DFT results

* monoclinic CuCm$_{4}$O$_{7}$ (C2/m): r2SCAN shifted to the HSE06 gap principal refractive index at 589 nm (axis inclined 61° to c) 2.14, refractive index n at 18° from [100] (λ = 589 nm) 2.32, n$_{b}$(589 nm) 2.61
* orthorhombic Y$_{2}$VO$_{5}$ (P2$_{1}$2$_{1}$2$_{1}$): r2SCAN+U shifted to the HSE06 gap n (E ∥ a, λ = 589 nm) 2.23, n$_{b}$(589 nm) 2.05, refractive index n$_{c}$ at 589 nm 2.09
* C20H36Sn2 (P-1): r2SCAN+rVV10 shifted to the HSE06 gap refractive index at 589 nm in a direction 14° from the b axis 1.69, refractive index n at 49° from [100] (λ = 589 nm) 1.81, principal refractive index at 589 nm (axis inclined 30° to c) 1.91
* VFe4AlSi2 (R-3m): r2SCAN shifted to the HSE06 gap n(E ⊥ c) at 589 nm 6.29, refractive index n$_{c}$ at 589 nm 6.25
* triclinic KFeAs$_{2}$O$_{7}$ (P-1): r2SCAN+U shifted to the HSE06 gap refractive index n at 11° from [100] (λ = 589 nm) 1.79, refractive index at 589 nm in a direction 33° from the b axis 1.81, principal refractive index at 589 nm (axis inclined 28° to c) 1.81
* C8H6Br2O4 (P21/c): r2SCAN+rVV10 shifted to the HSE06 gap refractive index n at 58° from [100] (λ = 589 nm) 1.91, principal refractive index at 589 nm (axis inclined 27° to c) 2.17, n$_{b}$(589 nm) 2.32
* rhombohedral Li$_{3}$Sc$_{3}$HfS$_{8}$ (R-3m): r2SCAN shifted to the HSE06 gap n(E ⊥ c) at 589 nm 2.79, refractive index n$_{c}$ at 589 nm 2.50
* Li4Mo5O17 (P-1): r2SCAN shifted to the HSE06 gap refractive index n at 45° from [100] (λ = 589 nm) 2.10, principal refractive index at 589 nm (axis inclined 31° to c) 2.20, refractive index at 589 nm in a direction 18° from the b axis 2.30